First-principles data

Ga13As5O32 (P-1, no. 2), Hf_{Ga} by a hydrogen-like model (on r2SCAN+rVV10's band mass) (remark: a hydrogen-like estimate) → Hf's donor level below the conduction-band bottom, by HSE06 0.03 eV, defect's deepest level by HSE06, from the nearer band edge 0.03 eV